DFT results

Task: estimate the PBE result for CdMnS$_2$ in Cm.
Answer: conventional cell volume 188.7 Å³, number of atoms in the cell 8 and volume per atom 23.58 Å³